Simulation summary

We ran hybrid DFT (HSE06) on an As-site vacancy in CdSiAsP (space group Cc, no. 9) and found that its (0/−) charge transition level above the VBM is 0.70 eV, its (0/−) charge transition level below the CBM is 1.11 eV, its (−/2−) charge transition level above the VBM is 1.78 eV and its (−/2−) charge transition level below the CBM is 0.04 eV. We ran r²SCAN with HSE06 band edges on Lu on Ti's site in Lu2Ti4O11 (space group C2/c) (site 8f at 0.03 0.48 0.4) (remark: further charges may be stable) and found that its (0/−) charge transition level above the VBM is 0.98 eV and its (0/−) charge transition level below the CBM is 3.83 eV. We ran r²SCAN+rVV10 with HSE06 band edges on a Ba-site vacancy in Ba$_{2}$ZnSb$_{2}$ (space group Ibam, no. 72) and found that its (0/−) charge transition level above the VBM is 0.02 eV, its (0/−) charge transition level below the CBM is 0.78 eV, its (−/2−) charge transition level above the VBM is 0.07 eV and its (−/2−) charge transition level below the CBM is 0.72 eV. When a defect pair of a Si-for-Hf substitution and a Si-for-Hf substitution in HfZrO$_{4}$ (space group Pc, no. 7) (atomically ordered alloy) is calculated with PBE0 (remark: some electrons of Si_Hf–Si_Hf(-2) may be the host's own), the (0/2−) charge transition level above the VBM is 5.19 eV. When a La-site vacancy in La$_{2}$ZnPtO$_{6}$ (space group P2$_{1}$/c, no. 14) is calculated with r²SCAN with HSE06 band edges (remark: further charges may be stable), the (2−/3−) charge transition level above the VBM is 0.88 eV and the (2−/3−) charge transition level below the CBM is 2.46 eV. When Te vacancy in HgCdTe2 (space group P3m1) (site 1b at 1/3 2/3 0.87) is calculated with r²SCAN+rVV10 with HSE06 band edges (remark: further charges may be stable), the (2+/0) charge transition level above the VBM is 0.29 eV and the (2+/0) charge transition level below the CBM is 0.32 eV. When the I self-interstitial in ScI$_{3}$ (space group R-3, no. 148) is calculated with r²SCAN+rVV10 with HSE06 band edges, the (0/−) charge transition level above the VBM is 1.67 eV and the (0/−) charge transition level below the CBM is 1.38 eV. When Cu vacancy in Cu3NbSe2S2 (space group Cmm2) (site 2a at 0 0 0) is calculated with r²SCAN with HSE06 band edges, the (0/−) charge transition level above the VBM is 0.21 eV and the (0/−) charge transition level below the CBM is 2.11 eV.